Task: estimate the r²SCAN with HSE06 band edges result for the N_S defect in Ag₂BeSnS₄ (I4̄, tetragonal) (growth conditions most conducive to defect formation).
Answer: formation energy (charge +1, Fermi level at VBM) 3.99 eV, formation energy (charge 0, Fermi level at VBM) 3.24 eV and formation energy (charge -1, Fermi level at VBM) 4.00 eV

Q: What does r²SCAN with HSE06 band edges give for the Ho_Hg defect in wurtzite-stannite Cu₂HgGeS₄ (Pmn2₁, orthorhombic) (growth conditions most conducive to defect formation)?
A: The formation energy (charge +1, Fermi level at VBM) is 0.51 eV, the formation energy (charge 0, Fermi level at VBM) is 1.69 eV and the formation energy (charge -1, Fermi level at VBM) is 3.50 eV.

Q: What does r²SCAN with HSE06 band edges give for the Taᵢ defect in M-yttrium tantalate (growth conditions most conducive to defect formation) (remark: further charges may be stable)?
A: The formation energy (charge +5, Fermi level at VBM) is -12.76 eV, the formation energy (charge +4, Fermi level at VBM) is -9.58 eV, the formation energy (charge +3, Fermi level at VBM) is -6.63 eV, the formation energy (charge +2, Fermi level at VBM) is -3.00 eV and the formation energy (charge 0, Fermi level at VBM) is 5.01 eV.

Task: estimate the r²SCAN+rVV10 with HSE06 band edges result for Ge on As's site in CsAsSe2 (Pbca) (in the growth that favours it most).
Answer: formation energy (charge +1, Fermi level at VBM) 0.86 eV, formation energy (charge 0, Fermi level at VBM) 0.90 eV and formation energy (charge -1, Fermi level at VBM) 1.84 eV

Task: estimate the r²SCAN with HSE06 band edges result for the Hᵢ defect in phenacite-type germanium nitride (growth conditions most conducive to defect formation).
Answer: formation energy (charge +1, Fermi level at VBM) -1.18 eV and formation energy (charge -1, Fermi level at VBM) 5.16 eV

Task: estimate the r²SCAN+rVV10 with HSE06 band edges result for the Li_Cd defect in stannite Ag₂CdGeSe₄ (growth conditions most conducive to defect formation).
Answer: formation energy (charge 0, Fermi level at VBM) 0.62 eV and formation energy (charge -1, Fermi level at VBM) 0.68 eV

Task: estimate the r²SCAN+rVV10 with HSE06 band edges result for Al on Si's site in dehydroxylated pyrophyllite (Al2Si4O11) (P-1) (site 2i at 0.41 0.14 0.3, in the growth that favours it most) (remark: further charges may be stable).
Answer: formation energy (charge 0, Fermi level at VBM) 0.76 eV and formation energy (charge -1, Fermi level at VBM) 2.84 eV

Task: estimate the r²SCAN+rVV10 with HSE06 band edges result for the Cl_S defect in 1T-hafnium disulfide (P3̄m1, trigonal) (growth conditions most conducive to defect formation) (remark: further charges may be stable).
Answer: formation energy (charge +1, Fermi level at VBM) -1.33 eV and formation energy (charge 0, Fermi level at VBM) 0.51 eV

Task: estimate the r²SCAN with HSE06 band edges result for F on S's site in HoCuS2 (Pnma) (site 4c at 0.3 0.25 0.26, in the growth that favours it most).
Answer: formation energy (charge +1, Fermi level at VBM) 0.26 eV, formation energy (charge 0, Fermi level at VBM) 2.76 eV and formation energy (charge -1, Fermi level at VBM) 4.88 eV

Q: What does r²SCAN+rVV10 with HSE06 band edges give for the Mg_Tb defect in Tb₂SiCl₂ (P3̄m1, trigonal) (growth conditions most conducive to defect formation)?
A: The formation energy (charge 0, Fermi level at VBM) is 2.26 eV and the formation energy (charge -1, Fermi level at VBM) is 2.29 eV.

Task: estimate the r²SCAN+rVV10 with HSE06 band edges result for the Y_Cu defect in YCuTe₂ (P3m1, trigonal) (growth conditions most conducive to defect formation) (remark: further charges may be stable).
Answer: formation energy (charge +2, Fermi level at VBM) 0.87 eV and formation energy (charge +1, Fermi level at VBM) 1.45 eV

Q: What does r²SCAN with HSE06 band edges give for the Liᵢ defect in scandium(III) sulfide (Sc₂S₃) (P1̄, triclinic) (growth conditions most conducive to defect formation)?
A: The formation energy (charge +1, Fermi level at VBM) is -1.80 eV and the formation energy (charge 0, Fermi level at VBM) is 0.40 eV.

Task: estimate the r²SCAN with HSE06 band edges result for interstitial H in BiCuW2O8 (P-1) (in the growth that favours it most).
Answer: formation energy (charge +1, Fermi level at VBM) -0.22 eV, formation energy (charge 0, Fermi level at VBM) 1.46 eV and formation energy (charge -1, Fermi level at VBM) 3.30 eV

Q: What does r²SCAN+rVV10 with HSE06 band edges give for the I_Te defect in KNaTe (Pnma, orthorhombic) (growth conditions most conducive to defect formation) (remark: further charges may be stable)?
A: The formation energy (charge +1, Fermi level at VBM) is -1.77 eV and the formation energy (charge 0, Fermi level at VBM) is 1.06 eV.

Task: estimate the r²SCAN with HSE06 band edges result for the V_B defect in Sr₆YAl(BO₃)₆ (R3̄, rhombohedral) (growth conditions most conducive to defect formation).
Answer: formation energy (charge +2, Fermi level at VBM) 0.48 eV, formation energy (charge +1, Fermi level at VBM) 1.43 eV, formation energy (charge 0, Fermi level at VBM) 3.51 eV, formation energy (charge -1, Fermi level at VBM) 5.91 eV, formation energy (charge -2, Fermi level at VBM) 8.98 eV and formation energy (charge -3, Fermi level at VBM) 12.24 eV

Q: What does r²SCAN+rVV10 with HSE06 band edges give for the O_Sb defect in zinc tin antimonide (ZnSnSb₂) (I4̄2d, tetragonal) (growth conditions most conducive to defect formation)?
A: The formation energy (charge 0, Fermi level at VBM) is 2.30 eV and the formation energy (charge -1, Fermi level at VBM) is 2.32 eV.